DFT results

MgPtAgIn (space group F-43m) by PET-OMAD-S (machine-learned potential) -> cell volume (16 atoms) 275.2 Å³
SrCu4Sn2 (space group I4/mcm) by DFT-r2SCAN -> cell volume V (Z = 4) 518.2 Å³
CH5PO3N2 (space group P-1) by HSE06+D3 -> cell volume V 219.6 Å³, number of atoms in the cell 24
V2Sr2BaO8 (space group R3m, rhombohedral) by DFT-HSE06 -> unit cell volume (hexagonal axes, 39 atoms) 578.1 Å³
CsCl-type NpAs by DFT-r2SCAN -> unit cell volume 46.02 Å³, number of formula units Z 1
Sr2SiO4 (space group I4/mmm) by SevenNet-0 (machine-learned potential) -> volume of the unit cell 172.0 Å³, number of atoms in the cell 14
AgSe2Cl6 (space group P-1) by r²SCAN+rVV10 -> volume of the unit cell 243.9 Å³, number of atoms in the cell 9, volume per atom 27.10 Å³
BaSrNb2O6 (space group P4/mmm) by DFT (LDA) -> unit cell volume 130.1 Å³, number of formula units Z 1, volume per atom 13.01 Å³